BiNiSe$_2$ (space group No. 129)
functional: r2SCAN
unit cell volume (8 atoms): 195.8 Å³

NaTlS2 (space group R-3m)
functional: r2SCAN
conventional cell volume (hexagonal axes): 266.2 Å³
number of atoms in the cell: 12

half-Heusler TiNiGe
functional: PET-OMAD-S (machine-learned potential)
unit-cell volume (Z = 4): 175.0 Å³
volume per atom: 14.59 Å³

Li2CS3 (space group C2/c)
functional: r2SCAN
cell volume (Z = 4): 471.4 Å³

Ta$_3$VC$_4$ (space group No. 221)
functional: r2SCAN
conventional cell volume: 86.08 Å³
number of formula units Z: 1

Y2CuAl3 (space group P3m1)
functional: HSE06
cell volume V (6 atoms): 124.4 Å³

Mg$_2$Cu (space group No. 70)
functional: LDA
volume of the conventional unit cell (Z = 16): 808.3 Å³

Li$_2$BiIO$_6$ (space group No. 225)
functional: HSE06
unit cell volume (Z = 4): 556.4 Å³

CuPt-ordered In2SbAs (space group R3m)
functional: PET-OMat-S (machine-learned potential)
volume of the unit cell (hexagonal axes): 397.0 Å³
number of formula units Z: 3
volume per atom: 33.08 Å³

IrRu$_3$ (space group No. 194)
functional: HSE06
conventional cell volume (8 atoms): 106.9 Å³
volume per atom: 13.37 Å³

Hf4ON4 (space group I4/m)
functional: MACE-MPA-0 (machine-learned potential)
volume of the unit cell: 225.4 Å³
number of formula units Z: 2

Gd$_2$CdSb$_4$ (space group No. 115)
functional: r2SCAN
unit cell volume (7 atoms): 199.2 Å³

Cr$_6$CdGe (space group No. 200)
functional: MACE-MPA-0 (machine-learned potential)
conventional cell volume: 103.1 Å³
number of atoms in the cell: 8

BaLi$_2$Ga (space group No. 166)
functional: PBEsol
volume of the conventional unit cell (hexagonal axes, Z = 3): 316.5 Å³

SnPbS2 (space group P4/mmm)
functional: vdW-DF-C09
unit cell volume: 101.5 Å³
number of formula units Z: 1
volume per atom: 25.37 Å³

CrB-type niobium monoboride (space group No. 63)
functional: PBEsol
volume of the unit cell: 89.77 Å³
number of formula units Z: 4
volume per atom: 11.22 Å³